Calculated properties

Q: What does HSE06 give for YBaSe2F [No. 123]?
A: The cell volume is 135.2 Å³ and the number of formula units Z is 1.

Task: estimate the PBEsol result for BAlP2 [P3m1].
Answer: cell volume 63.09 Å³ and number of formula units Z 1

Q: What does LDA give for Ga2V6C [No. 139]?
A: The volume of the unit cell (Z = 2) is 220.2 Å³.

Q: What does PET-MAD-S 1.6 (machine-learned potential) give for tetragonal HfH2 (remark: doubtful: it relaxed to a cell whose proportions differ from the given one's by over 8%)?
A: The volume of the conventional unit cell (Z = 2) is 52.01 Å³.

Q: What does PBEsol give for Ag2SnGeSi2P6 [P1]?
A: The volume of the conventional unit cell is 248.3 Å³, the number of formula units Z is 1 and the volume per atom is 20.69 Å³.

Task: estimate the PBE+D2 result for BN [No. 216].
Answer: conventional cell volume (8 atoms) 47.11 Å³

Q: What does SevenNet-0 (machine-learned potential) give for Al4PAs3 [No. 8]?
A: The unit cell volume (16 atoms) is 364.6 Å³.

Task: estimate the BEEF-vdW result for Mg2WMo [P4mm].
Answer: unit cell volume 74.13 Å³ and number of atoms in the cell 4

Q: What does PBEsol give for Sn6Si3Ge [No. 160]?
A: The cell volume (hexagonal axes) is 863.1 Å³ and the number of formula units Z is 3.

Task: estimate the r2SCAN result for BiSc3PO [No. 11].
Answer: unit cell volume (12 atoms) 255.6 Å³

Q: What does r2SCAN+rVV10 give for Zn2NF [No. 92]?
A: The unit cell volume (16 atoms) is 219.5 Å³.

Task: estimate the r2SCAN+SOC result for AlIrNb6 [No. 200].
Answer: volume of the conventional unit cell 137.5 Å³ and number of formula units Z 1